Computed values

We ran r2SCAN on Mg3Au4Ga (P4/mmm, no. 123) and found that its mean atomic volume is 17.2 Å³ per atom.

When AlCr6Rh3O24 (R3) is calculated with r2SCAN+U, the mean atomic volume is 14.3 Å³ per atom.

We ran r2SCAN+rVV10 on Zn2OS (P3) and found that its mean atomic volume is 15.4 Å³ per atom.

When NaSrTiBiO6 (F-43m) is calculated with r2SCAN, the mean atomic volume is 12.9 Å³ per atom.